{"compound": "Cs2CuF4", "space_group": "Cmce, #64", "method": "r²SCAN+U", "size of the Cu NMR quadrupolar coupling CQ [MHz]": 95.0, "maximum copper nuclear quadrupole resonance (NQR) frequency [MHz]": 47.5}
{"compound": "Ba2TlPCl2", "space_group": "P-6m2, #187", "system": "neutral chlorine antisite on the phosphorus site, 24 atoms/cell", "method": "r2SCAN", "average displacement of first-nearest-neighbor atoms away from the defect site [angstrom]": 0.165, "largest displacement of a host atom [angstrom]": 0.660}